Calculated properties

Crystal  Symmetry  Case  Theory  Result
apatite-type Sr5V3O12Br  -  at 300 K  DFT-r2SCAN  lattice thermal conductivity at a crystallite size of 100 nm 0.90 W m-1 K-1; isochoric heat capacity per unit volume 2.02 MJ/(m³ K)
Ca2H3Br  P-3m1, #164  at 300 K  DFT-r2SCAN  lattice thermal conductivity at a crystallite size of 100 nm 1.8 W m-1 K-1; lattice thermal diffusivity α_L 1.2 mm²/s; isochoric heat capacity per unit volume 1.74 MJ/(m³ K); heat-capacity-weighted anharmonic phonon linewidth as a percentage of frequency 6.0
BaMgP2O7 (barium magnesium pyrophosphate)  P2_1/c, #14  at 300 K  DFT-r2SCAN  lattice thermal conductivity at a crystallite size of 100 nm 1.2 W m-1 K-1; isochoric heat capacity per unit volume 2.02 MJ/(m³ K)